According to HSE06, Zn20Mg3PbO24 in R3 has a ΔHf of -1.64 eV per atom. According to r2SCAN+U, MgCr3S6O24 in P1 has a ΔHf of -1.75 eV per atom. At the HSE06 level, Al4Ti3Ru in P4/mmm shows a ΔHf of -0.49 eV per atom. According to rev-vdW-DF2, Zn2IrGe in P6_3/mmc (remark: doubtful: it includes the strain energy of another functional's geometry) has a ΔHf of -0.16 eV per atom. At the r2SCAN level, MoTi3 in Fm-3m shows a ΔHf of -0.01 eV per atom. According to HSE06, Nb2K4S11 in Pca2_1 has a ΔHf of -1.01 eV per atom. According to r2SCAN+rVV10, Y2SbTeCl in R3m has a ΔHf of -1.73 eV per atom. According to r2SCAN+rVV10, In3Cd2Li3 in Immm has a ΔHf of -0.25 eV per atom. According to r2SCAN, MgWMoN4 in R3m has a ΔHf of -0.78 eV per atom. At the LDA level, Zr4NO in I4_1md (remark: doubtful: it includes the strain energy of another functional's geometry) shows a ΔHf of -1.81 eV per atom. At the HSE06+D3 level, Hg3Tl2Te4 in C2/c shows a ΔHf of -0.24 eV per atom. At the r2SCAN level, MnRb2Br4 in I4/mmm (remark: not the ground state) shows a ΔHf of -1.80 eV per atom. At the HSE06 level, SnSr2O4 in Pbam shows a ΔHf of -2.40 eV per atom. At the HSE06 level, TaSn2MnO8 in Immm (remark: doubtful: it includes the strain energy of another functional's geometry) shows a ΔHf of -2.05 eV per atom. According to r2SCAN, Nb2Ta3B6 in Cmmm has a ΔHf of -0.84 eV per atom. According to LAK, TiSnPtSe6 in P312 (remark: doubtful: it includes the strain energy of another functional's geometry) has a ΔHf of -0.60 eV per atom.